DFT results

Q: What does r²SCAN+rVV10 give for In2SiSe3 (P-1)?
A: The elastic stiffness C45 is -0.2 GPa, the elastic stiffness C46 is 1.7 GPa and the elastic stiffness C56 is 0.6 GPa.

Q: What does DFT-r2SCAN give for LiTlHfF6 (P-31c)?
A: The basal-plane hole effective mass is 3.0 m_e and the c-axis hole effective mass is 0.95 m_e.

Q: What does DFT-PBEsol give for L12 Fe3Ga (Pm-3m) ([001]–[110] shear strain: +1.5%)?
A: The lowest ω_opt(Γ) (< 0 if imaginary) is 193.1 cm^-1.

Task: estimate the DFT-r2SCAN result for amorphous In64Zn31W5 oxide (remark: a learned potential made the glass).
Answer: ε(0) 15.772

Task: estimate the r²SCAN+rVV10 with HSE06 band edges result for I-42d AgGaSe2(103) on I-42d CuInSe2(103), fit 2.
Answer: Ev(AgGaSe2) - Ev(CuInSe2) -0.323 eV and Ec(AgGaSe2) - Ec(CuInSe2) 0.324 eV

Task: estimate the r²SCAN+rVV10, against HSE06's band edges result for a H interstitial defect in AlCNSi (P3m1).
Answer: donor level below the CBM 2.05 eV, acceptor transition level relative to the valence band maximum 2.37 eV, ionisation energy of the defect's deepest level with respect to the closer band edge 2.05 eV and formation energy of H_i⁺ at the VBM 0.04 eV

Task: estimate the DFT-r2SCAN result for Co2La2Sn (C2/c).
Answer: 5d orbital population per La atom (occupied states) 2.3, occupied La 5d band center relative to the Fermi level -1.93 eV, 4f orbital population per La atom (occupied states) 0.2, occupied La 4f band center relative to the Fermi level -1.30 eV, 3d orbital population per Co atom (occupied states) 7.8 and occupied Co 3d band center relative to the Fermi level -2.02 eV

Q: What does r²SCAN+rVV10 give for CsDyTe4 (P4/nbm)?
A: The Te–Te nearest-neighbor distance is 2.80 Å, the NN Dy–Te separation is 3.19 Å and the NN Cs–Te separation is 3.90 Å.

Q: What does r²SCAN+SOC give for C7H6ClN5Zn (P2_1/c)?
A: The spin splitting of the valence band is 0.00 meV, the valence-band spin-splitting coefficient α is 0.00 eV Å, the magnitude of the conduction-band spin splitting is 0.00 meV and the conduction-band spin-splitting constant α is 0.00 eV Å.

Task: estimate the DFT-r2SCAN result for Sc4Nb5C4N5 (P-3m1).
Answer: enthalpy of formation -1.41 eV per atom

Task: estimate the r²SCAN+U result for MnNiO8P2 (P2_1/m).
Answer: linear pressure coefficient of Eg 35.2 meV/GPa, computed bandgap volume deformation potential αV -2.91 eV, computed direct-gap volume deformation potential aV -1.30 eV, fractional change in magnetic moment per fractional change in volume 0.31 and bulk modulus under hydrostatic loading 82.6 GPa

Task: estimate the DFT-HSE06 result for LiCuSc2Se4 (I-42m) (+3.6% shear strain between [100] and [001]).
Answer: computed minimum vertical band gap 2.635 eV

Q: What does DFT-r2SCAN give for Hf2LaN3 (P-3m1)?
A: The ε2 at 0.5 eV excluding the intraband (Drude) term is 81, the ε2 at 0.75 eV excluding the intraband (Drude) term is 46, the ε2 at 1 eV excluding the intraband (Drude) term is 21, the ε2 at 1.25 eV excluding the intraband (Drude) term is 15, the ε2 at 1.5 eV excluding the intraband (Drude) term is 12 and the ε2 at 2 eV excluding the intraband (Drude) term is 3.3.

Q: What does r²SCAN+rVV10 give for AsBa3P (P2_1/c)?
A: The NN Ba–As separation is 3.14 Å and the NN Ba–P separation is 3.27 Å.

Q: What does DFT-r2SCAN give for Rb2KIrH6 (Fm-3m)?
A: The bulk modulus B0 is 27 GPa.

Q: What does DFT-HSE06 give for ordered W0.25Mo0.75Te1.5Se0.5 (P3m1)?
A: The computed Eg^dir is 0.41 eV, the computed band gap including spin-orbit coupling is 0.08 eV and the computed direct gap Eg,dir with spin-orbit coupling included is 0.08 eV.